Simulation summary

Ba-Sr-Cu compound BaSrCu in I4mm | PBEsol | volume of the conventional unit cell 209.3 Å³ | number of formula units Z 2
Mg2BiVN4 in I-4m2 | PET-OMat-S (machine-learned potential) | volume of the conventional unit cell (16 atoms) 184.8 Å³
magnesium mercury zinc telluride MgHg2ZnTe4 in Pmm2 | r²SCAN | volume of the conventional unit cell 265.6 Å³ | number of formula units Z 1
Sr3Cu2Sc2O5S2 in I4/mmm | r²SCAN+D3 | cell volume (28 atoms) 422.2 Å³ | volume per atom 15.08 Å³
Ni-Cu compound NiCu2 in Fm-3m | PBEsol | cell volume V (Z = 4) 157.8 Å³ | volume per atom 13.15 Å³
Co3Hf3Ge2Si in P-6 | MACE-MPA-0 (machine-learned potential) | conventional cell volume (Z = 1) 135.3 Å³
BaCu2As2 in P4/nmm | rMS-RPBEl | unit-cell volume (10 atoms) 198.5 Å³
molybdenum antimonide MoSb in P4/nmm | r²SCAN+rVV10 | volume of the unit cell 83.92 Å³ | number of formula units Z 2
scandium cobalt germanide Sc3Co2Ge7 in Cmmm | r²SCAN | conventional cell volume (Z = 2) 400.6 Å³
BaNiSi2 in Pmmn | r²SCAN | cell volume V (8 atoms) 165.7 Å³
Sn2Si4C5Ge in P3m1 | rev-vdW-DF2 | volume of the unit cell (Z = 1) 167.4 Å³ | volume per atom 13.95 Å³
MgSiSb2 in R3m | MACE-MPA-0 (machine-learned potential) | unit cell volume (hexagonal axes, 12 atoms) 381.3 Å³
strontium beryllium phosphide SrBe2P2 in P-3m1 | r²SCAN | unit cell volume (Z = 1) 87.30 Å³
ZnMg6S2Se5 in R3m | PBEsol | cell volume V (hexagonal axes) 1030 Å³ | number of formula units Z 3 | volume per atom 24.53 Å³
Sr8Te3Se3 in C2/m | PBEsol | volume of the conventional unit cell 1021 Å³ | number of atoms in the cell 28
TlAmMo2O8 in P4/nnc | r²SCAN | cell volume V (24 atoms) 378.7 Å³ | volume per atom 15.78 Å³
LiN3 in C2/m | r²SCAN | conventional cell volume 85.76 Å³ | number of formula units Z 2 | volume per atom 10.72 Å³
Cr4SiN3 in P63/mmc | PET-OMat-S (machine-learned potential) (remark: not the ground state) | unit cell volume (16 atoms) 155.6 Å³
yttrium platinum lead phosphide YPt2PbP in P4/nmm | PBE | cell volume 207.3 Å³ | number of atoms in the cell 10
Zn2Ge2AsP3 in C2 | HSE06 | volume of the conventional unit cell 331.8 Å³ | number of formula units Z 2
WTa3CN3 in Pm | PET-OMAD-S (machine-learned potential) | cell volume V 84.75 Å³ | number of atoms in the cell 8
ZrFeRuSn in F-43m | r²SCAN+rVV10 | unit cell volume (16 atoms) 254.4 Å³
barium rhenium nitride BaReN3 in Cmcm | r²SCAN | volume of the unit cell (20 atoms) 325.3 Å³ | volume per atom 16.26 Å³
Ti-Au compound Ti3Au in P4/mmm | r²SCAN | unit-cell volume 68.09 Å³ | number of formula units Z 1
WGeSi in P4mm | PBEsol | conventional cell volume (12 atoms) 169.7 Å³
platinum disulphide in P-3m1 | CHGNet 0.3.0+D3(BJ) (machine-learned potential) | cell volume V (3 atoms) 51.87 Å³ | volume per atom 17.29 Å³
W-Mo compound WMo3 in R-3m | EAM (force field) | unit-cell volume (hexagonal axes) 189.0 Å³ | number of formula units Z 3
β-Cu2HgI4 in I-42m | PBEsol | unit cell volume 455.5 Å³ | number of formula units Z 2
Sc2NF2Br in P-6m2 | PET-MAD-S 1.6 (machine-learned potential) | cell volume V 179.1 Å³ | number of atoms in the cell 12
Ce2O9P2 in Cmce | r²SCAN+U | unit cell volume (52 atoms) 811.2 Å³
lead metastannate in P4mm | r²SCAN | volume of the conventional unit cell 68.86 Å³ | number of atoms in the cell 5
Mg2BaPNO8 in P3 | r²SCAN | unit cell volume (13 atoms) 185.9 Å³